Computed values

compound & space group & theory & result \\
\hline
Ni$_2$LaAsN & Cmcm, no. 63 & r²SCAN & ħΩ_p 3.2 eV; rms electron speed at E$_F$ 0.28 ×10⁶ m/s; sum of the spin-up and spin-down DOS at the Fermi energy 0.72 per eV per atom; dimensionless electron–phonon coupling (EPC) strength λ 0.33; transport e-ph coupling strength (λ$_{tr}$) 0.35; phonon energy at 50% of the integrated transport EPC strength λ$_{tr}$ 20 meV \\
Al$_3$La$_5$ & I4/mcm, no. 140 & r²SCAN & unscreened plasma frequency 2.38 eV; Fermi-surface rms average of v$_F$ 2.60 ×10⁵ m/s; product of resistivity and mean free path 25.1 ×10⁻¹⁶ Ω m²; lowest plasma frequency ω$_p$ 1.97 eV; largest principal value of ω$_p$ 3.04 eV; ρ$_{0λ}$ along the best axis 17.6 ×10⁻¹⁶ Ω m² \\
Sc5Pd4Pt & P4/mmm & r²SCAN & ε$_2$ at 3 eV excluding the intraband (Drude) term 3.8; ε$_2$ at 5 eV excluding the intraband (Drude) term 15 \\
BaCa2Pt7B2 & R-3m & r²SCAN & principal EFG component V$_{zz}$ at the Ba site 25.1 ×10²¹ V/m²; η$_Q$(Ba) 0.00; Ba quadrupolar coupling constant C$_Q$ (absolute value) 143 MHz; highest zero-field quadrupole resonance frequency of the Ba nuclei 71.7 MHz; principal EFG component V$_{zz}$ at the Ca site 0.04 ×10²¹ V/m² \\